Computed values

We ran r²SCAN+rVV10 shifted to the HSE06 gap on Zr2TeSe3 (space group C2/m, No. 12) and found that its refractive index at long wavelengths is 3.62, its electronic permittivity is 13.1, its refractive index at 589 nm is 3.37, its birefringence at long wavelengths is 0.909, its birefringence at 589 nm is 0.630 and its onset of direct absorption at 1 per μm is 0.92 eV.
When LiCrSnF6 (space group P312, No. 149) is calculated with r²SCAN+U shifted to the HSE06 gap, the refractive index at long wavelengths is 1.67, the electronic permittivity is 2.79, the refractive index at 589 nm is 1.70, the birefringence at long wavelengths is 0.012, the birefringence at 589 nm is 0.013 and the Abbe number is 30.
When Zn4MnS5 (space group P3m1, No. 156) is calculated with r²SCAN shifted to the HSE06 gap, the refractive index at long wavelengths is 2.27, the electronic permittivity is 5.17, the refractive index at 589 nm is 2.37, the birefringence at long wavelengths is 0.026, the birefringence at 589 nm is 0.035 and the Abbe number is 19.
We ran r²SCAN+U shifted to the HSE06 gap on BaFeF6 (space group I4/mmm, No. 139) and found that its refractive index at long wavelengths is 1.55, its electronic permittivity is 2.40, its refractive index at 589 nm is 1.99, its birefringence at long wavelengths is 0.036, its birefringence at 589 nm is 0.573 and its onset of direct absorption at 1 per μm is 2.00 eV.
When Li2TaNbRu2Ge2 (space group P-4m2, No. 115) is calculated with r²SCAN shifted to the HSE06 gap, the refractive index at long wavelengths is 4.39, the electronic permittivity is 19.3, the refractive index at 589 nm is 6.47, the birefringence at long wavelengths is 0.002, the birefringence at 589 nm is 0.010 and the onset of direct absorption at 1 per μm is 2.05 eV.
We ran r²SCAN+rVV10 shifted to the HSE06 gap on C6H18FeHgN4S5Sb2 (space group P-1) and found that its refractive index at long wavelengths is 2.10, its electronic permittivity is 4.43, its refractive index at 589 nm is 2.19, its birefringence at long wavelengths is 0.158, its birefringence at 589 nm is 0.198 and its onset of direct absorption at 1 per μm is 3.12 eV.
We ran r²SCAN shifted to the HSE06 gap on Bi2Ge2O7 (space group C2/m, No. 12) and found that its refractive index at long wavelengths is 2.05, its electronic permittivity is 4.20, its refractive index at 589 nm is 2.11, its birefringence at long wavelengths is 0.097, its birefringence at 589 nm is 0.108 and its Abbe number is 24.
When AgIn2F7 (space group R-3m, No. 166) is calculated with r²SCAN shifted to the HSE06 gap, the refractive index at long wavelengths is 1.59, the electronic permittivity is 2.52, the refractive index at 589 nm is 1.60, the birefringence at long wavelengths is 0.008, the birefringence at 589 nm is 0.008 and the onset of direct absorption at 1 per μm is 3.74 eV.
When K2PtS15 (space group Cc, No. 9) is calculated with r²SCAN+rVV10 shifted to the HSE06 gap, the refractive index at long wavelengths is 2.41, the electronic permittivity is 5.80, the refractive index at 589 nm is 2.66, the birefringence at long wavelengths is 0.078, the birefringence at 589 nm is 0.131 and the onset of direct absorption at 1 per μm is 2.72 eV.
We ran r²SCAN+rVV10 shifted to the HSE06 gap on H2TeO4 (metatelluric acid) (space group P2_1/c, No. 14) and found that its refractive index at long wavelengths is 1.84, its electronic permittivity is 3.38, its refractive index at 589 nm is 1.87, its birefringence at long wavelengths is 0.062, its birefringence at 589 nm is 0.069 and its Abbe number is 36.
We ran r²SCAN+rVV10 shifted to the HSE06 gap on CaAgTeBr (space group R-3m, No. 166) and found that its refractive index at long wavelengths is 2.37, its electronic permittivity is 5.64, its refractive index at 589 nm is 2.56, its birefringence at long wavelengths is 0.032, its birefringence at 589 nm is 0.032 and its onset of direct absorption at 1 per μm is 2.67 eV.
We ran r²SCAN+rVV10 shifted to the HSE06 gap on CsGeTaS5 (space group P-1) and found that its refractive index at long wavelengths is 2.61, its electronic permittivity is 6.81, its refractive index at 589 nm is 3.04, its birefringence at long wavelengths is 0.611, its birefringence at 589 nm is 1.054 and its onset of direct absorption at 1 per μm is 1.77 eV.
We ran r²SCAN shifted to the HSE06 gap on Y4Si2O7S3 (space group I4_1/amd, No. 141) and found that its refractive index at long wavelengths is 2.16, its electronic permittivity is 4.65, its refractive index at 589 nm is 2.23, its birefringence at long wavelengths is 0.002, its birefringence at 589 nm is 0.004 and its Abbe number is 22.
We ran r²SCAN+U shifted to the HSE06 gap on Ca3Fe6Sn2O16 (space group Pm) and found that its refractive index at long wavelengths is 2.10, its electronic permittivity is 4.41, its refractive index at 589 nm is 2.19, its birefringence at long wavelengths is 0.095, its birefringence at 589 nm is 0.114 and its onset of direct absorption at 1 per μm is 3.07 eV.
When Li5WBr8 (space group Cmmm, No. 65) is calculated with r²SCAN+U shifted to the HSE06 gap, the refractive index at long wavelengths is 1.98, the electronic permittivity is 3.93, the refractive index at 589 nm is 2.05, the birefringence at long wavelengths is 0.012, the birefringence at 589 nm is 0.014 and the Abbe number is 20.
Measurements on GaAs0.25Sb0.75 (alloy) find an electronic permittivity of 12.1 (film, 77 K, spectral thermal emittance). We ran r²SCAN+rVV10 shifted to the HSE06 gap on Ga4Sb3As (space group I-42m, No. 121) and found that its refractive index at long wavelengths is 3.63, its electronic permittivity is 13.2, its refractive index at 589 nm is 4.74, its birefringence at long wavelengths is 0.009, its birefringence at 589 nm is 0.007 and its onset of direct absorption at 1 per μm is 0.95 eV.